Computed values

According to r2SCAN+U, CrO2 (space group Pnma) has a unit-cell volume (Z = 4) of 124.9 Å³ and a volume per atom of 10.41 Å³.
At the r2SCAN+rVV10 level, Sc₂BC₂ (space group I4/mmm, No. 139) shows a unit cell volume (10 atoms) of 117.7 Å³.
According to r2SCAN+U, CrGe2O6 (space group I41md) has a volume of the unit cell of 674.6 Å³ and a number of formula units Z of 8.
According to r2SCAN, NbN (space group Fm-3m) has a unit-cell volume (Z = 4) of 85.84 Å³.
According to r2SCAN, Sn₂Ir₄Cu₃ (space group P-3m1, No. 164) has a unit cell volume of 132.0 Å³ and a number of atoms in the cell of 9.
According to PET-OMAD-S (machine-learned potential), Al4NAsBiSb (space group Pm) has a unit cell volume of 379.4 Å³ and a number of formula units Z of 2.
At the MACE-MPA-0 (machine-learned potential) level, BaMnAs2O8 (space group C2/m) shows a volume of the unit cell (Z = 2) of 362.3 Å³ and a volume per atom of 15.10 Å³.
At the HSE06 level, ScZnCsSeS₂ (space group Cmc2₁, No. 36) shows a volume of the conventional unit cell of 633.1 Å³, a number of atoms in the cell of 24 and a volume per atom of 26.38 Å³.
At the r2SCAN+rVV10 level, Ac₂CaTe₇ (space group Cmmm, No. 65) shows a unit cell volume of 684.4 Å³ and a number of atoms in the cell of 20.
At the PET-OMat-S (machine-learned potential) level, TaRu2N3 (space group P-6m2) shows a cell volume V (6 atoms) of 63.81 Å³ and a volume per atom of 10.63 Å³.
At the PBEsol level, Zn₂Hg₂CdTe₅ (space group R3m, No. 160) shows a cell volume V (hexagonal axes) of 952.3 Å³, a number of formula units Z of 3 and a volume per atom of 31.74 Å³.
According to r2SCAN, Sc₆N₃S₂O (space group C2/m, No. 12) has a volume of the conventional unit cell (24 atoms) of 320.1 Å³ and a volume per atom of 13.34 Å³.
At the r2SCAN level, Ga₃In₃Sb₅As (space group Pm, No. 6) shows a cell volume of 778.6 Å³ and a number of formula units Z of 2.
At the MACE-MPA-0 (machine-learned potential) level, Ba2TiNbO6 (space group P4/mmm) shows a volume of the unit cell of 137.9 Å³ and a number of atoms in the cell of 10.
At the PBE level, Pt (space group Fm-3m, No. 225) shows a unit cell volume (4 atoms) of 62.46 Å³.
At the PBEsol level, PdRh₄Ti₅ (space group P4/mmm, No. 123) shows a cell volume V of 145.9 Å³ and a number of atoms in the cell of 10.